crystal & symmetry & method & orbital-resolved DOS at EF for Ti 3d (eV⁻¹ per Ti atom) & orbital-resolved DOS at EF for Zn 3d (eV⁻¹ per Zn atom) \\
\hline
orthorhombic MgTi3Zn4 & #47 & r²SCAN & 0.81 & 0.010 \\